monoclinic ZrO2 (P21/c), pair made of a native oxygen interstitial and interstitial hydrogen / PBE0 / E_bind for H_{i}^+ + O_{i}^2- -> (H_{i}-O_{i})^- (energy cost of separating the pair) 1.01 eV / E_bind for H_{i}^- + O_{i}^2- -> (H_{i}-O_{i})^3- (energy cost of separating the pair) -0.17 eV
InGaZnO4 (P2/m), pair made of interstitial hydrogen and a tungsten-on-indium substitution, alloy in an ordered configuration / hybrid DFT (HSE06) (remark: W_In–H_i(+4) may not be converged; W_In(+3) may not be converged) / E_bind for W_{In}^3+ + H_{i}^+ -> (W_{In}-H_{i})^4+ (energy cost of separating the pair) -0.66 eV
monoclinic HfO2, pair made of a barium-on-hafnium substitution and a barium-on-hafnium substitution / hybrid DFT (HSE06) / E_bind for Fermi energy at mid-gap (energy cost of separating the pair) 0.31 eV / E_bind for Fermi energy at the conduction band edge (energy cost of separating the pair) 0.31 eV
alpha-Al2O3 (R-3c), N on O's site next to Zr on Al's site / PBE0 / E_bind for N_{O}^+ + Zr_{Al}^+ -> (N_{O}-Zr_{Al})^2+ (energy cost of separating the pair) -0.05 eV / E_bind for N_{O}^0 + Zr_{Al}^+ -> (N_{O}-Zr_{Al})^+ (energy cost of separating the pair) 0.12 eV / E_bind for N_{O}^- + Zr_{Al}^+ -> (N_{O}-Zr_{Al})^0 (energy cost of separating the pair) 0.93 eV / E_bind for N_{O}^- + Zr_{Al}^0 -> (N_{O}-Zr_{Al})^- (energy cost of separating the pair) 0.16 eV / E_bind for N_{O}^- + Zr_{Al}^- -> (N_{O}-Zr_{Al})^2- (energy cost of separating the pair) -0.55 eV